Calculated properties

Crystal  Space group  Case  Method  Remark  Result
Sn5InBeMg2Cu11Te20  I-4  H_i  r²SCAN+rVV10  -  binding energy of one added H atom -1.02 eV; volume that one added H atom takes up 16.0 Å³; change of the cell's net moment with one H atom added 0.00 μB
NbGdO4  P2/c  -  r2SCAN  -  rms displacement at 298 K (O, a) 0.078 Å; rms displacement at 298 K (O, b) 0.079 Å; rms displacement at 298 K (O, c) 0.081 Å
CaLa2CoO6  P21/c  -  r²SCAN+rVV10  -  shear modulus 60 GPa; Young's modulus 159 GPa
interface between Pd and CdS (0001)  -  -  r2SCAN  -  interface energy 0.612 J/m²
MoIrO6  P2_1/c  -  r2SCAN  -  formation energy -1.27 eV per atom
BeMgSi2As4  I-4  -2% biaxial strain in the (001) plane  LAK  -  calculated band gap 1.75 eV
interface between CuS2 and O-terminated diamond (110)  -  -  r²SCAN with HSE06 band edges  this method failed its lab check  electron barrier 1.99 eV; hole barrier 3.31 eV
ordered In0.7Ga0.3  P-1  -  r2SCAN  -  mean Bader charge (In) 0.10 e; mean Bader charge (Ga) -0.23 e